Task: estimate the HSE12s result for BaZnInGa2 (Imm2).
Answer: cell volume (10 atoms) 242.7 Å³

Task: estimate the HSE06 hybrid DFT result for Ag2In2SnSb (P-4m2).
Answer: cell volume 151.6 Å³ and number of atoms in the cell 6

Q: What does DFT (PBE) give for Sr2BiTaO6 (P4/mmm)?
A: The unit cell volume is 156.4 Å³, the number of atoms in the cell is 10 and the volume per atom is 15.64 Å³.

Q: What does optB88-vdW give for Ca2CdSnH8 (P4mm)?
A: The cell volume V (Z = 1) is 157.1 Å³ and the volume per atom is 13.09 Å³.

Q: What does SevenNet-0 (machine-learned potential) give for ZnZr2 (I4/mmm)?
A: The unit-cell volume is 125.6 Å³, the number of formula units Z is 2 and the volume per atom is 20.93 Å³.

Task: estimate the r2SCAN meta-GGA result for LiCaMg (Cmcm).
Answer: unit cell volume (Z = 8) 670.8 Å³ and volume per atom 27.95 Å³

Q: What does revTPSS give for B2 RhAl (Pm-3m)?
A: The conventional cell volume is 26.36 Å³, the number of atoms in the cell is 2 and the volume per atom is 13.18 Å³.

Task: estimate the SevenNet-l3i5 (machine-learned potential) result for Mg4SnGeO4Se4 (Cm).
Answer: unit cell volume 608.3 Å³, number of formula units Z 2 and volume per atom 21.72 Å³

Q: What does revPBE+D3 give for alpha-calcium tetraborate?
A: The volume of the conventional unit cell (Z = 8) is 958.1 Å³ and the volume per atom is 9.980 Å³.

Task: estimate the DFT (PBEsol) result for strontium hafnate (SrHfO3) (Cmcm) (remark: doubtful: two programs disagree under PBEsol).
Answer: conventional cell volume (Z = 4) 414.7 Å³

Task: estimate the rev-vdW-DF2 result for HSe (P41212).
Answer: cell volume V 285.8 Å³ and number of formula units Z 8

Task: estimate the DFT (PBEsol) result for magnesium nitride (Mg3N2) (R-3c).
Answer: unit-cell volume (hexagonal axes) 360.5 Å³ and number of atoms in the cell 30